Simulation summary

At the r²SCAN level, CsNa(BF$_{4}$)$_{2}$ (R-3) shows a computed band gap of 8.86 eV.
According to HSE06, NaLi$_{4}$InO$_{4}$ (C2/m) has a computed band gap of 4.78 eV.